Calculations on triclinic In₁₄Mg₉GeS₃₂ (space group #1) with r²SCAN yield a unit-cell volume of 1245 Å³, a number of atoms in the cell of 56 and a volume per atom of 22.24 Å³.

With r²SCAN, we obtain for orthorhombic Pt₂ZrHfLa₂ (space group #72) a unit cell volume of 616.3 Å³ and a number of formula units Z of 4.

Calculations on orthorhombic TaRbCs₂S₂Se₂ (space group #42) with LDA yield a cell volume V of 1087 Å³ and a number of atoms in the cell of 32.

Calculations on orthorhombic Ga₅Co₂Pr (space group #71) with r²SCAN yield a unit cell volume (16 atoms) of 265.8 Å³.

Calculations on tetragonal AgHf₂ (space group #139) with HSE06 yield a conventional cell volume of 124.8 Å³ and a number of atoms in the cell of 6.

With r2SCAN0, we obtain for cubic CaZrF₆ (calcium hexafluorozirconate) (space group #206) a unit cell volume (64 atoms) of 885.1 Å³.

Calculations on cubic Ca₃AsCl₃ (space group #221) with r2SCAN+rVV10 yield a unit cell volume of 186.8 Å³ and a number of formula units Z of 1.

With PBE, we obtain for monoclinic AlAg (space group #10) a unit cell volume of 136.2 Å³, a number of atoms in the cell of 8 and a volume per atom of 17.03 Å³.

With MACE-MPA-0 (machine-learned potential), we obtain for Ti9Mn3CN2 (space group P-3m1) a cell volume (15 atoms) of 207.3 Å³.

Calculations on rhombohedral Pb₃In₂S₃Te₃ (space group #160) with r2SCAN+rVV10 yield a cell volume (hexagonal axes, 33 atoms) of 955.8 Å³.

With r²SCAN, we obtain for orthorhombic Si₂CN₄ (space group #41) a volume of the conventional unit cell of 368.9 Å³ and a number of formula units Z of 4.

Calculations on InGaAl3Sb5 (space group Imm2) with r²SCAN yield a unit cell volume of 608.3 Å³ and a number of formula units Z of 2.

With PBEsol, we obtain for monoclinic NbVO₄ (space group #13) a unit cell volume (Z = 2) of 127.5 Å³.

Calculations on orthorhombic PbCo₆Fe₅ (space group #71) with MACE-MPA-0 (machine-learned potential) yield a cell volume (Z = 2) of 300.7 Å³.

With r²SCAN, we obtain for BaAgGa6 (space group P4/mmm) a unit-cell volume of 168.7 Å³, a number of formula units Z of 1 and a volume per atom of 21.08 Å³.

Calculations on hexagonal AuYbSb (space group #186) with r²SCAN yield a volume of the unit cell of 144.5 Å³ and a number of formula units Z of 2.

Calculations on AlWMo2 (space group P2/m) with PET-OMat-S (machine-learned potential) yield a unit-cell volume of 62.57 Å³, a number of formula units Z of 1 and a volume per atom of 15.64 Å³.

Calculations on orthorhombic Ni₂O₃ (dinickel trioxide) (space group #43) with HSE06 yield a cell volume of 351.2 Å³ and a number of formula units Z of 8.

Calculations on monoclinic C₇H₈N₄Se (space group #4) with HSE06+D3(BJ) yield a cell volume V of 418.0 Å³ and a number of atoms in the cell of 40.

With r²SCAN, we obtain for Hf3TiWC5 (space group Cm) a unit cell volume of 230.0 Å³ and a number of atoms in the cell of 20.

With r2SCAN+SOC, we obtain for rock-salt YSe (space group Fm-3m) a volume of the unit cell of 191.0 Å³ and a number of formula units Z of 4.

With r2SCAN+U, we obtain for rhombohedral Ni₂LiNaF₆ (space group #146) a conventional cell volume (hexagonal axes) of 327.6 Å³, a number of formula units Z of 3 and a volume per atom of 10.92 Å³.

Calculations on Ti3ReAu2 (space group P4/mmm) with r2SCAN+rVV10 yield a volume of the conventional unit cell of 97.39 Å³ and a number of formula units Z of 1.

Calculations on CaMg2InO (space group P4/mmm) with r²SCAN yield a cell volume V of 92.78 Å³, a number of atoms in the cell of 5 and a volume per atom of 18.56 Å³.